DFT results

formula	symmetry	case	measured	method	remark	result
cubic trihafnium tetranitride	-	-	band gap 1.8 eV (cubic Th3P4 type, nearly direct; spectroscopy combined with theory, soft X-ray spectroscopy)	DD-r2SCANH	-	computed E_g 1.96 eV
Au4Ni3	I4/mmm	uniaxial [100] strain of +2.4%	-	PBEsol+DMFT	-	largest long-lived d-shell local moment in the paramagnetic state 0.381 Bohr magnetons; largest instantaneous d-shell moment m_inst 1.023 Bohr magnetons; mass enhancement m*/m 2.425
LaPd2PtGe	I4mm	-	-	DFT (r2SCAN)	metallic, and in good metals electrons carry most of the heat	Pugh's ratio B/G 3.07; speed of sound (longitudinal) 4.20 km s⁻¹; v_t 2.00 km s⁻¹; average speed of sound 2.25 km s⁻¹; Debye temperature 250 K; minimum lattice contribution to the thermal conductivity 0.63 W/m-K
SiC (carborundum)	-	diffusion of interstitial gallium, 4H, triply positive	-	hybrid DFT (HSE06)	this method missed its lab check	barrier height for (0 0 1) in-plane migration 1.65 eV
Cs3YTh2Te6	C2/m	-	-	r2SCAN+rVV10	-	number of 5p electrons per cesium atom in filled states 6.0; centre of gravity of the occupied Cs 5p states with respect to the Fermi energy -10.41 eV; number of 4d electrons per yttrium atom in filled states 1.9; number of 6d electrons per thorium atom in filled states 2.7; number of 5f electrons per thorium atom in filled states 0.5; centre of gravity of the occupied Th 5f states with respect to the Fermi energy -2.77 eV
CoFeHf4	I422	-	-	DFT (r2SCAN)	-	volume 18.0 Å³/atom
NaCrNpO6	C2/c	-	-	DFT (r2SCAN)	-	abs(m_spin) on Cr (SOC) 1.49 Bohr magnetons; abs(m_spin) on Np (SOC) 0.18 Bohr magnetons; net spin magnetisation including spin-orbit coupling 1.95 μB per formula unit
AuFr2I5	I4mm	-	-	r2SCAN+rVV10	-	energy above the convex hull 37 meV/atom; D_calc 5.66 g/cm^3; E_form (SOC) -0.905 eV atom⁻¹